{"formula": "rhombohedral ScZrTa₃Os₅ (101̄1) surface", "sg": "R3m, #160", "xc": "r2SCAN", "surface energy per unit area [J m-2]": 2.58}
{"formula": "monoclinic RbKBi₂O₄ (100) surface", "sg": "C2, #5", "case": "16.3 Å thin film", "xc": "HISS+SOC", "remark": "doubtful: it includes the strain energy of another functional's geometry", "surface energy per unit area [J m-2]": 0.40}